Computed values

## Zn2SiO5 in Imm2, for T = 300 K
r2SCAN results
phonon thermal conductivity along the a axis: 3.5 W/m·K
κ_lat (b axis): 4.2 W/m·K
κL along c: 4.2 W/m·K